{"compound": "Na₄MoFe₂As₄", "space_group": "I-42m, #121", "method": "r²SCAN+rVV10", "net moment [μB per formula unit]": 0.00}
{"compound": "Ba₂MnVO₆", "space_group": "Pmm2, #25", "method": "hybrid DFT (HSE06)", "remark": "another spin order may be lower", "net moment [μB per formula unit]": 3.28}
{"compound": "ScTiMn₄", "space_group": "P4/mmm, #123", "method": "DFT (r2SCAN)", "remark": "doubtful; another spin order may be lower", "net moment [μB per formula unit]": 10.02}
{"compound": "Mo₃S₈", "space_group": "P3m1, #156", "method": "r²SCAN+rVV10", "net moment [μB per formula unit]": 0.00}
{"compound": "MnPt₃Se₈", "space_group": "R-3m, #166", "method": "r²SCAN+rVV10", "net moment [μB per formula unit]": 0.00}
{"compound": "vanadia", "space_group": "Cc, #9", "method": "DFT (r2SCAN)", "net moment [μB per formula unit]": 0.00}
{"compound": "UTaO₅", "space_group": "C2/c, #15", "method": "r²SCAN+U", "net moment [μB per formula unit]": 0.00}
{"compound": "MgHg₇Zn₂₄Se₃₂", "space_group": "Cm, #8", "method": "HSEsol", "net moment [μB per formula unit]": 0.00}
{"compound": "MoP2", "space_group": "Pa-3", "method": "optB86b-vdW", "remark": "another spin order may be lower", "net moment [μB per formula unit]": 2.00}
{"compound": "Li₂In₂BiSb", "space_group": "P4/nmm, #129", "method": "r²SCAN+rVV10", "net moment [μB per formula unit]": 0.00}
{"compound": "Fe4Ni", "space_group": "I4/m", "method": "DFT (r2SCAN)", "net moment [μB per formula unit]": 11.70}
{"compound": "NdIrSi₃", "space_group": "I4mm, #107", "method": "DFT (r2SCAN)", "remark": "4f moments left out", "net moment [μB per formula unit]": 0.00}
{"compound": "C₁₀H₁₀Cl₄CuN₂S", "space_group": "P-1, #2", "method": "r²SCAN+rVV10", "net moment [μB per formula unit]": 0.00}
{"compound": "CaRhCoP2", "space_group": "I-4m2", "method": "DFT (PBEsol)", "remark": "other calculations of this phase find no net moment", "net moment [μB per formula unit]": 0.55}
{"compound": "SrCo3O4", "space_group": "P4/mmm", "method": "DFT (r2SCAN)", "remark": "doubtful; another spin order may be lower", "net moment [μB per formula unit]": 8.62}
{"compound": "Ta₃Fe₃C", "space_group": "Fd-3m, #227", "method": "DFT (r2SCAN)", "net moment [μB per formula unit]": 6.08}
{"compound": "Ca₂OsBiO₆", "space_group": "R-3, #148", "method": "DFT-LDA", "remark": "another spin order may be lower", "net moment [μB per formula unit]": 2.57}
{"compound": "HfO(C₂O₄)", "space_group": "I-4m2, #119", "method": "r²SCAN+rVV10", "net moment [μB per formula unit]": 0.00}
{"compound": "Fe6BSi2", "space_group": "P-62m", "method": "HSEsol", "net moment [μB per formula unit]": 14.29}
{"compound": "dilead trioxide", "space_group": "P6₃22, #182", "method": "DFT (r2SCAN)", "net moment [μB per formula unit]": 0.00}
{"compound": "CdSn2As2", "space_group": "R-3m", "method": "r²SCAN+rVV10", "net moment [μB per formula unit]": 0.00}
{"compound": "CuAl2VN4", "space_group": "I-42m", "method": "DFT (r2SCAN)", "net moment [μB per formula unit]": 0.00}
{"compound": "MnFe₂Cd", "space_group": "P4/mmm, #123", "method": "hybrid DFT (HSE06)", "remark": "another spin order may be lower", "net moment [μB per formula unit]": 10.10}
{"compound": "FeB-type MnB", "space_group": "Pnma", "method": "DFT (r2SCAN)", "net moment [μB per formula unit]": 2.1}